1. ZnCuSc (P-6m2): r2SCAN meta-GGA E_above_hull 34 meV atom⁻¹, cohesive energy 3.43 eV per atom, electronic density of states at the Fermi level N(E_F) 0.57 per eV per atom, bare Sommerfeld coefficient 4.05 mJ/(mol K²), crystal density 5.95 g cm⁻³